compound  symmetry  system  functional  remark  result
Li4HfS4  I-42m  -  optB88-vdW  -  E<sub>f</sub> -1.56 eV atom⁻¹
dipotassium imidodisulfate  C2/c  -  diffusion Monte Carlo on cohesion (with LDA's fixed nodes, against r2SCAN)  -  DMC correction to the cohesive energy -0.04 eV atom⁻¹
YRuPtSi<sub>2</sub>  I-4m2  -  r2SCAN  -  per-atom electron population of the occupied Si(3p) states 2.8; centroid of the occupied Si 3p PDOS (E<sub>F</sub> = 0) -4.33 eV
MoCrNi<sub>2</sub>  I4/mmm  -  r2SCAN  -  reflectance at a wavelength of 450 nm 61 %; reflectance at a wavelength of 550 nm 65 %; reflectance at a wavelength of 633 nm 65 %; reflectance at a wavelength of 650 nm 65 %
non-crystalline 63.3HfO<sub>2</sub>–25.6TiO<sub>2</sub>–11.1La<sub>2</sub>O<sub>3</sub> (mol%)  -  -  r2SCAN+rVV10  a learned potential made the glass; this method failed its lab check; its conductivities tend to be low  thermal conductivity at 300 K from Allen-Feldman theory 0.806 W/m·K; thermal diffusivity α at 300 K 0.327 mm²/s
BiRhO<sub>3</sub>  Fd-3m  -  r2SCAN  -  E<sub>f</sub> -1.02 eV atom⁻¹
Sc6Mg5In  Cmmm  -  r2SCAN  -  per-atom electron population of the occupied Sc(3d) states 2.0; centroid of the occupied Sc 3d PDOS (E<sub>F</sub> = 0) -0.99 eV; per-atom electron population of the occupied In(5s) states 1.4; centroid of the occupied In 5s PDOS (E<sub>F</sub> = 0) -5.81 eV; per-atom electron population of the occupied In(5p) states 3.2; centroid of the occupied In 5p PDOS (E<sub>F</sub> = 0) -2.05 eV
Ti5Co6Cu  C2/m  neutral Ti vacancy (site 1 of 3), 24-atom cell, from the pure elements  LDA  doubtful: it includes the strain energy of another functional's geometry  formation energy E<sub>f</sub> 3.07 eV
Ba<sub>2</sub>Ga<sub>6</sub>O<sub>11</sub>  Pnnm  -  r2SCAN with HSE06 band edges  -  p-type Fermi-level pinning energy relative to the valence band maximum 1.01 eV; n-type Fermi-level limit below the conduction band edge 0.02 eV
AgAuSrSnCl<sub>6</sub>  R3  -  HSE06  doubtful: it includes the strain energy of another functional's geometry  Ag<sub>2</sub>SrSnCl<sub>6</sub>–Au<sub>2</sub>SrSnCl<sub>6</sub> mixing energy (R3 endmembers as reference) 0.125 meV/atom
Cu6NbTe8W  P-4m2  -  r2SCAN+rVV10  -  E<sub>f</sub> -0.17 eV atom⁻¹
ZrPd<sub>5</sub>Ge  P4/mmm  -  r2SCAN  -  4d-projected local density of states at the Fermi level per eV per zirconium atom 0.27; 4d-projected local density of states at the Fermi level per eV per palladium atom 0.13; 4s-projected local density of states at the Fermi level per eV per germanium atom 0.11; 4p-projected local density of states at the Fermi level per eV per germanium atom 0.38
C<sub>4</sub>H<sub>13</sub>Na<sub>5</sub>O<sub>16</sub>P<sub>2</sub>  C2/c  -  HSE06  -  calculated minimum vertical gap between the valence and conduction bands 6.96 eV; calculated E<sub>g</sub>^SOC 6.94 eV
TiMoS<sub>2</sub>Se<sub>2</sub>  P-6m2  -  r2SCAN+rVV10  -  density of states N(E) averaged over approximately E<sub>F</sub> ± 0.2 eV 0.396 states/eV per atom
Cs<sub>2</sub>Rb<sub>3</sub>AtO<sub>6</sub>  C2/m  -  HSE06  -  calculated energy band gap 2.61 eV
NpRu<sub>2</sub>Si<sub>2</sub>  I4/mmm  -  r2SCAN  -  ħω_p (intraband, unscreened) 3.62 eV; position of the lowest plasmon resonance 17.18 eV; α<sub>s</sub> (opaque sample) 47 %; visible light transmittance of a 10 nm film 26 %; mean imaginary dielectric constant ε₂ due to interband transitions at wavelengths of 800 to 2500 nm 28
CuNi2(PO4)2  P21/c  -  r2SCAN+U  -  rms displacement of P along the a axis at 298 K 0.064 Å; root-mean-square displacement of phosphorus atoms along b at 298 K 0.062 Å; u<sub>rms</sub> of P along c at 298 K 0.063 Å; rms displacement of O along the a axis at 298 K 0.084 Å; root-mean-square displacement of oxygen atoms along b at 298 K 0.077 Å; u<sub>rms</sub> of O along c at 298 K 0.084 Å
LiCdIrH<sub>6</sub>  F-43m  -  r2SCAN  -  electron effective mass m* 0.56 mₑ
ZrTa2  Fd-3m  -  r2SCAN  -  wavelength of the reflectance dip 670 nm; R at the reflectance dip 54 %
Mn<sub>2</sub>NbAl  Fm-3m  -  r2SCAN  -  volume 15.0 Å3/atom
TlCoScF<sub>6</sub>  C2/m  -  r2SCAN+U  -  volume 16.9 Å3/atom
V<sub>6</sub>MoCr<sub>5</sub>  Cmmm  -  r2SCAN  -  electric field gradient V<sub>zz</sub> at Mo 1.43 ×10²¹ V/m²; η<sub>Q</sub>(Mo) 0.02; size of the Mo NMR quadrupolar coupling C<sub>Q</sub> 0.758 MHz; highest nuclear quadrupole resonance frequency of molybdenum 0.227 MHz
CsRbTeSe  P3m1  -  r2SCAN+rVV10  -  energy above the convex hull 37 meV/atom; energy of cohesion 2.78 eV atom⁻¹; density 3.94 g cm⁻³; heat of formation with spin-orbit effects included -1.074 eV atom⁻¹
C<sub>6</sub>H<sub>4</sub>AgNO<sub>2</sub>  P2<sub>1</sub>/c  -  HSE06  -  calculated minimum vertical gap between the valence and conduction bands 3.42 eV; calculated E<sub>g</sub>^SOC 3.38 eV